Task: estimate the r2SCAN result for NiIr3Be2 in Cmcm.
Answer: M_tot 0.00 μB per formula unit

Q: What does r2SCAN give for ScAgBe4 in #65?
A: The M_tot is 0.00 μB per formula unit.